Simulation summary

When Ta2WVS8 [Pmm2, no. 25] is calculated with r²SCAN+rVV10 (remark: another spin order may be lower), the total magnetic moment per formula unit is 1.99 μB.
When Ni17Cd6Sn3 [P-3, no. 147] is calculated with r2SCAN (remark: the magnetic order is undecided), the total magnetic moment per formula unit is 0.00 μB.
We ran r2SCAN on HfV6Ga6 [Immm, no. 71] and found that its total magnetic moment per formula unit is 0.79 μB.
When Co2RhPt [I4/mmm, no. 139] is calculated with r2SCAN, the total magnetic moment per formula unit is 5.62 μB.
We ran r²SCAN+rVV10 on FePdCo2 [I4/mmm, no. 139] (remark: another spin order may be lower) and found that its total magnetic moment per formula unit is 7.08 μB.
When Rb2CaO2 [Pbcn, no. 60] is calculated with r2SCAN, the total magnetic moment per formula unit is 0.00 μB.
When WO3 [I23, no. 197] is calculated with r2SCAN, the total magnetic moment per formula unit is 0.00 μB.
We ran PBEsol on PdNi2AgCu2 [Cmmm, no. 65] (remark: another spin order may be lower) and found that its total magnetic moment per formula unit is 0.83 μB.